Computed values

[r2SCAN] AlN in P63/mmc: density = 4.045 g/cm³, mean distance to the nearest neighbour = 2.035 Å, lattice constant a = 2.833 Å, lattice constant c = 4.841 Å, mean distance from the N site to its 6 nearest neighbours = 2.035 Å [measured: AlN (2H, P63mc): density = 3.26 g/cm³]